{"compound": "ordered Mg0.5Zn0.5Al7", "space_group": "No. 38", "method": "r²SCAN", "average Bader charge of Mg [e]": 1.55, "average Bader charge of Zn [e]": -0.72, "average Bader charge of Al [e]": -0.06}
{"compound": "C4H4BrN2NaO3", "space_group": "No. 15", "system": "oxygen monovacancy (VO), Wyckoff position 8f (0.15, 0.12, 0.37), chemical potentials set by the host's decomposition products", "method": "r2SCAN+rVV10 with HSE06 band edges", "remark": "further charges may be stable", "E_f(q = +1, EF = E_VBM) [eV]": 1.90, "E_f(q = 0, EF = E_VBM) [eV]": 2.23}
{"compound": "IrPd4In5", "space_group": "No. 123", "method": "r²SCAN", "reflectivity at 450 nm [%]": 43, "reflectivity at 550 nm [%]": 43, "reflectivity at 633 nm [%]": 49, "reflectivity at 650 nm [%]": 51}
{"compound": "ZrCuAl", "space_group": "No. 74", "method": "r²SCAN", "electric field gradient Vzz at Zr [×10²¹ V/m²]": -0.39, "Zr quadrupolar asymmetry parameter ηQ": 0.90, "magnitude of the Zr quadrupole coupling constant [MHz]": 1.65, "highest pure quadrupole resonance frequency of zirconium [MHz]": 0.443, "electric field gradient Vzz at Cu [×10²¹ V/m²]": 2.50, "Cu quadrupolar asymmetry parameter ηQ": 0.60}
{"compound": "alpha-alumina", "system": "complex of hafnium at the aluminum position and nitrogen at the oxygen position (HfAl–NO)", "method": "HSE06", "remark": "Hf_Al–N_O(+4) may not be converged", "charge-state transition level (4+/2+) referenced to the VBM [eV]": 0.44, "charge-state transition level (4+/2+) under the CBM [eV]": 7.66}
{"compound": "Pd3Ag3Au2", "space_group": "No. 71", "method": "r²SCAN", "ħω_p [eV]": 5.55, "vF,rms [×10⁵ m/s]": 9.01, "ρλ [×10⁻¹⁶ Ω m²]": 15.1, "ωp,min [eV]": 5.15, "maximum plasma frequency [eV]": 6.23, "ρλ along the most favorable axis [×10⁻¹⁶ Ω m²]": 12.1}
{"compound": "PdPtSb", "space_group": "No. 129", "method": "r²SCAN", "wavelength of the dip in R(λ) [nm]": 410, "reflectance at the dip [%]": 41}
{"compound": "V5Mn4Ga", "space_group": "No. 123", "method": "r²SCAN", "ρ × λ (worst axis) [×10⁻¹⁶ Ω m²]": 654}
{"compound": "NbPt7", "space_group": "No. 12", "method": "r²SCAN", "Nb 4d orbital occupancy per atom": 4.0, "barycentre of the filled part of the Nb 4d band referenced to the Fermi energy [eV]": -3.66, "Pt 5d orbital occupancy per atom": 8.9, "barycentre of the filled part of the Pt 5d band referenced to the Fermi energy [eV]": -3.53}
{"compound": "MgZn", "space_group": "Cmcm", "method": "GGA-PBEsol", "mean atomic volume [Å³ per atom]": 17.6}
{"compound": "In0.375Al0.625As/AlAs0.5Sb0.5 on InP(001)", "method": "HSE06 + SOC", "conduction band offset of the second layer with respect to the first layer [eV]": 0.234, "valence band offset of the first layer with respect to the second layer [eV]": -0.279, "calculated energy gap of the first layer [eV]": 1.611, "calculated energy gap of the second layer [eV]": 1.566}
{"compound": "NaTlIn2Br4", "space_group": "No. 10", "method": "r2SCAN+rVV10", "average Bader charge of Na [e]": 0.88, "average Bader charge of Tl [e]": 0.64, "average Bader charge of In [e]": 0.72, "average Bader charge of Br [e]": -0.74}
{"compound": "ordered W0.5Mo0.5Te2", "space_group": "No. 187", "method": "r²SCAN", "ΔHf [eV per atom]": -0.19}
{"compound": "Y3AsS6", "space_group": "No. 36", "method": "r²SCAN", "remark": "has imaginary modes", "maximum polar LO phonon wavenumber [cm^-1]": 375}
{"compound": "Ag3In2SbSe6", "space_group": "No. 164", "method": "r²SCAN", "barycentre of the filled part of the Sb 5s band referenced to the Fermi energy [eV]": -8.63, "Sb 5p orbital occupancy per atom": 2.5, "Se 4p orbital occupancy per atom": 4.6, "barycentre of the filled part of the Se 4p band referenced to the Fermi energy [eV]": -3.01}
{"compound": "Mg2Ni6BC", "space_group": "Fm-3m", "method": "r²SCAN", "Ni 3d contribution to N(EF) in states per eV per Ni atom": 0.96, "B 2p contribution to N(EF) in states per eV per B atom": 0.51, "C 2p contribution to N(EF) in states per eV per C atom": 0.56}